| Compound | Space group | System | Functional | Remark | Result |
|---|---|---|---|---|---|
| In4PdPt3Sr2 | P-4m2, no. 115 | - | r2SCAN | - | nearest-neighbour bond length d(Pt–In) 2.64 Å; nearest-neighbour bond length d(Pd–In) 2.68 Å; nearest-neighbour bond length d(Sr–Pd) 3.44 Å |
| Ag6AlGa3La2 | P-6m2, no. 187 | - | r2SCAN | - | lowest zone-centre optic mode frequency (negative when imaginary) 49.71 cm-1 |
| Sc3Te4 | Pbam | - | r²SCAN+rVV10 | - | computed band gap in the presence of spin-orbit coupling 0.00 eV |
| β-AlGa0.75In0.25O3/β-In0.5Al1.5O3 heterostructure, (−201) orientation, at the in-plane lattice constant of β-Al0.25Ga1.75O3 | - | - | a dielectric-dependent hybrid+SOC | this method failed a lab check: barrier for holes | barrier height for holes going from the first layer to the second layer -0.030 eV |
| Cu2AuGe | Pnma | - | r2SCAN | - | Cu 3d contribution to N(EF) in states per eV per Cu atom 0.090; Au 5d contribution to N(EF) in states per eV per Au atom 0.089; Ge 4s contribution to N(EF) in states per eV per Ge atom 0.077; Ge 4p contribution to N(EF) in states per eV per Ge atom 0.38 |
| Ba2Bi2O2S3 | C2/m, no. 12 | - | PBEsol | without LO-TO splitting | ω_max(Γ) 542 cm-1 |
| Al2Ca2Te5 | P-3m1, no. 164 | - | HLE16 | - | hole eff. mass (directional harmonic avg.) 0.694 m0 |
| GeSiO4 | P3121 | Al on Si's site, in the growth that favours it most | r²SCAN with HSE06 band edges | further charges may be stable | energy of formation for net charge 0 with the electron chemical potential at the VBM 1.86 eV; energy of formation for net charge -1 with the electron chemical potential at the VBM 4.25 eV |
| Fe5Ni2 | I4/mmm, no. 139 | (001) surface plane | r2SCAN | - | workfunction 4.20 eV |
| Fe2GaInRh2Ti2 | P-4m2, no. 115 | - | r2SCAN | - | average interband dielectric loss factor ε″ over the 800–2500 nm band 36 |
| hexagonal BN (0001) on rhombohedral KHoS2 (0001) | - | - | r²SCAN+rVV10 with HSE06 band edges | 4f levels left out | barrier height for holes going from the film to the substrate -4.79 eV; barrier height for electrons going from the substrate to the film -2.46 eV |
| Ba5Sb2Te4 | R-3m | - | HSE06 with spin-orbit coupling | - | SOC-induced band gap narrowing (HSE06) 0.00 eV; HSE06 band gap without SOC 0.00 eV |
| monoclinic AlWO4 (20-1) on cubic BaSnO3 (110) | - | - | r²SCAN+rVV10 with HSE06 band edges | - | barrier height for holes going from the film to the substrate 1.13 eV; barrier height for electrons going from the substrate to the film 0.874 eV |
| Zn2Ti2SnO8 | C2/m | - | HSE06 | - | ΔHf -2.29 eV/atom |
| Ba7CdO88Ta32 | P312, no. 149 | - | HSE06 | - | computed band-gap energy 4.90 eV |
| Cs2TlBiBr6 | P21/c | - | r²SCAN+rVV10 | - | distance to the convex hull 18 meV/atom; cohesive energy of the solid 2.92 eV/atom; calculated density 4.84 g/cc; formation energy with SOC -1.329 eV/atom |
| BaCuO5Pr2 | P4/mbm, no. 127 | - | r2SCAN | - | mean atomic volume 14.9 Å3/atom |
| 1T-PtTe2 (0001) on top of tetragonal Ti3Ge (110) | - | - | r²SCAN+rVV10 | - | work of separation 1.68 J m⁻²; closest atomic contact across the interface 2.64 Å; contact potential difference (CPD) 0.74 eV |
| F9K3Li2Rh | P-3m1, no. 164 | - | r2SCAN | - | in-plane electron effective mass m*ab 16 m0 |
| K2P2Si | Ibam, no. 72 | 600 K | r²SCAN+rVV10 | - | κph 1.4 W m⁻¹ K⁻¹; κ_lat without phonon-isotope scattering 1.4 W m⁻¹ K⁻¹; lattice thermal conductivity of a polycrystal with 100 nm grains 1.2 W m⁻¹ K⁻¹; lattice thermal diffusivity αL 0.90 mm²/s; heat capacity at constant volume (Cv) 1.51 MJ/(m³ K); heat-capacity-weighted relative anharmonic linewidth (% of phonon frequency) 5.1 |
| CrGeMo2 | P4_2/mmc, no. 131 | - | r2SCAN | - | Mo 4d contribution to N(EF) in states per eV per Mo atom 0.59; Cr 3d contribution to N(EF) in states per eV per Cr atom 0.62; Ge 4s contribution to N(EF) in states per eV per Ge atom 0.017; Ge 4p contribution to N(EF) in states per eV per Ge atom 0.14 |
| silver thioarsenate | Pmn2_1, no. 31 | substitutional Ni on the As site, in the growth limit that most favours this defect | r²SCAN with HSE06 band edges | - | energy of formation for net charge -3 with the electron chemical potential at the VBM 6.32 eV |
| Ba2S3 | I41md | electrons | r²SCAN+SOC | - | Seebeck coefficient at 300 K and a carrier concentration of 1e+18 cm⁻³ -692 uV/K; Seebeck coefficient at 300 K and a carrier concentration of 1e+19 cm⁻³ -493 uV/K; Seebeck coefficient at 300 K and a carrier concentration of 1e+20 cm⁻³ -298 uV/K; Seebeck coefficient at 300 K and a carrier concentration of 1e+21 cm⁻³ -108 uV/K |
| Fe2V3 | C2/m, no. 12 | - | HSE06 | - | computed band-gap energy 0.00 eV |